DFT results

With r2SCAN, we obtain for a neutral Tl-on-Te antisite (site 2 of 4) in Tl2SnTe5 (Fmmm) (32-atom cell, from the pure elements) (remark: doubtful) a formation energy of 0.06 eV.
With r2SCAN, we obtain for Ba2AgPtO6 (#87) a mean phonon frequency (Ag) of 138 cm-1, a mean phonon frequency (Ba) of 93 cm-1, a mean phonon frequency (Pt) of 178 cm-1 and a mean phonon frequency (O) of 334 cm-1.
Calculations on Pd3Ge (#221) with r2SCAN yield a bulk modulus of 178 GPa.
With B3LYP, we obtain for spinel Tm2CdS4 (on the r2SCAN structure) (remark: 4f levels left out) a calculated band gap of 2.50 eV. Experimentally, it has a band gap of 2.4 eV (spinel).
Calculations on S vacancy in BaLaAuSeS2 (Cmcm) with HSE06 (remark: further charges may be stable) yield a transition level above valence band (+2/0) of 0.84 eV and a transition level below conduction band (+2/0) of 1.59 eV.
With r2SCAN, we obtain for Sc4AuAlC2 (#187) a reflectance (450 nm) of 48 %, a reflectance (550 nm) of 52 %, a reflectance (633 nm) of 48 % and a reflectance (650 nm) of 46 %.
Calculations on KTl2VO4 (#31) with r2SCAN+rVV10 yield a nearest neighbours (V–O) of 1.70 Å, a nearest neighbours (Tl–O) of 2.41 Å and a nearest neighbours (K–O) of 2.61 Å.
With r2SCAN, we obtain for KSb(SO4)2 (#14) an electron effective mass of 4.30 electron masses.
Calculations on ordered Zn0.5Cd0.5Ga2O4 (#12) with evGW0@r2SCAN yield a calculated smallest direct gap of 2.993 eV.
Calculations on Ca3Ta3MoN8 (#166) with r2SCAN yield a quadrupole coupling size (Ta) of 801 MHz, a highest NQR line (Ta) of 166 MHz, a field gradient Vzz (Mo) of -3.44 ×10²¹ V/m², a field gradient's asymmetry (Mo) of 0.95, a quadrupole coupling size (Mo) of 1.83 MHz and a highest NQR line (Mo) of 0.488 MHz.
Calculations on Li4P2O8·4H2O (#14) with r2SCAN yield an elastic constant (C46) of -1.4 GPa.
Calculations on valence-band holes in RbCdAuS2 (#54) with r2SCAN with spin–orbit coupling yield a Seebeck coefficient at 900 K (doping 1e+18 per cm³) of 670 μV/K, a Seebeck coefficient at 900 K (doping 1e+19 per cm³) of 473 μV/K, a Seebeck coefficient at 900 K (doping 1e+20 per cm³) of 281 μV/K and a Seebeck coefficient at 900 K (doping 1e+21 per cm³) of 127 μV/K.